First-principles data

Ag2 Bi1 Cs4 Sb1 in Amm2 | HSE06 | theoretical bandgap 1.68 eV
Ag5 Cl6 K1 in C2/m | r2SCAN shifted to the HSE06 gap | zero-frequency electronic refractive index 1.96 | optical permittivity ε_opt 3.83 | real part of the complex refractive index at 589 nm 2.01 | long-wavelength birefringence 0.004 | refractive-index anisotropy at 589 nm 0.005 | V-number 27
hexagonal C(0001)/Cu(111) interface | r2SCAN+rVV10 | W_sep 0.455 J m-2 | shortest film–substrate distance 2.89 Å | work function of C minus that of Cu -0.402 eV
antipovite (Cu₅O₂(PO₄)₂) | HSE06 | theoretical bandgap 3.41 eV
Al2 Ca6 Sb1 in Immm, 121Sb Mössbauer spectrum | r2SCAN | site-averaged isomer shift δIS (rel. to InSb) 0.66 mm/s
MnSeO4 in Pnma, neutral Se vacancy, Se-rich | r2SCAN+U | formation energy before relaxation 11.34 eV | ΔM_net 0.0 μB
C18H14Cl4CuN4O10 in P-1 | r2SCAN+rVV10 | magnetization M 0.02 μ_B/atom
As4 Si1 Sn1 Zn2 in I4̄2m | r2SCAN | average Zn vibrational frequency ωav 153 cm-1 | average Sn vibrational frequency ωav 134 cm-1 | average Si vibrational frequency ωav 330 cm-1 | average As vibrational frequency ωav 178 cm-1
LiCd2GaS4 in I-42m, -3% biaxial strain in the (001) plane | r2SCAN | lowest optical phonon frequency at Γ (imaginary shown as negative) 68.20 cm-1
C1 Hf2 P1 in P6₃/mmc | r2SCAN | σ_abs/V for a small spherical nanoparticle in water at λ = 400–700 nm 12 μm²/μm³ | σ_abs/V for a small spherical nanoparticle in water at λ = 700–1350 nm 8.4 μm²/μm³
palladium selenate in C2/c, (110) face | HSE06, as a correction to r2SCAN+rVV10 | surface IP (HSE06) 7.81 eV | surface electron affinity χ calculated with HSE06 4.66 eV
As1 Te5 Y5 in C2/m | r2SCAN+rVV10 | real part of the dielectric function at 633 nm 6.4 | ε″(633 nm) 2.7
Ca1 Sb1 Sr1 in I4/mmm | r2SCAN+rVV10 and r2SCAN | position of the strongest infrared absorption band 127 cm-1 | absolute infrared intensity of the most intense band 231 km/mol | sum of IR intensities 619 km/mol | highest LO frequency of the IR-active modes 221 cm-1
ZnMnIrO6 in P-31c, at 300 K | r2SCAN+U | median group speed of heat-carrying modes in the direction of poorest heat conduction 1.9 km/s | median relaxation time of heat-carrying phonons along the lowest-κ direction 13 ps
hexagonal perovskite Ba₅Ta₄O₁₅, at T = 300 K | r2SCAN | median mean free path of heat carriers 13 nm | thermal-conductivity-weighted median phonon group velocity 2.4 km/s | median relaxation time of heat-carrying phonons 6.4 ps
Br6 Cs1 Na1 Ru1 in C2 | r2SCAN+rVV10 shifted to the HSE06 gap | zero-frequency electronic refractive index 1.94 | optical permittivity ε_opt 3.77 | real part of the complex refractive index at 589 nm 2.15 | long-wavelength birefringence 0.083 | refractive-index anisotropy at 589 nm 0.242 | lowest photon energy with direct absorption coefficient α_dir ≥ 1 μm⁻¹ 1.80 eV
C₁₄H₁₈Br₄GeN₂ in C2/m | HSE06 | theoretical direct band gap 2.94 eV | theoretical band gap with SOC 2.93 eV
Rb₂PtC₂(101̄0) covered by HfSiS(001) | r2SCAN+rVV10 with HSE06 band edges (remark: this method failed a lab check: a barrier's change between two metals on one substrate) | φBn 1.37 eV | φBp 0.11 eV
ordered AlSb₀.₁₂₅As₀.₈₇₅ in F4̄3m, missing Al atom (v_Al), 16e site at (0.13, 0.13, 0.13), most favorable growth conditions for the defect | r2SCAN with HSE06 band edges (remark: further charges may be stable) | defect formation energy at the valence band maximum (q = -3) 6.53 eV
Tb3WB7 in Cmcm | r2SCAN with spin–orbit coupling (remark: The undoped crystal's own electrons and holes change the coefficient by 10 μV/K or more up to 10²¹ per cm³ at 300 K, up to 10²¹ at 600 K and up to 10²¹ at 900 K, and the second set's often at heavier doping and lower temperature too. Those values, of which some even have their sign reversed, hang on the overlap, and on giving electrons and holes the same relaxation time. r2SCAN can close a real gap. In the DFT code and without spin-orbit coupling, HSE06 gives these bands no gap) | undoped Seebeck coefficient at room temperature -14 uV/K | undoped Seebeck coefficient at 600 K 0 uV/K | undoped Seebeck coefficient at 900 K 0 uV/K
P1 Pt1 Ru1 in F4̄3m | PBEsol | near-Fermi-level density of states (DOS, window half-width ≈ 0.2 eV) 0.336 states/eV per atom | average vF 8.611 10⁵ m/s | shear modulus (VRH average) 98.42 GPa | aggregate Young's modulus Y (VRH) 262.6 GPa | C11 533.6 GPa | C12 128.9 GPa
sodium hydrogen difluoride in Pnnm, (010) face, terminated by F over NaH | r2SCAN | energy of occupied surface states above the valence band maximum 0.14 eV | isotropic surface stress f (tensile positive) -0.2 N/m
Cl6 Cr1 Cs1 Pu1 in C2 | r2SCAN+U | cell volume per atom 35.3 Å³ per atom
O5 Pu1 V1 in C2/c | r2SCAN+U | magnetization M 0.43 μ_B/atom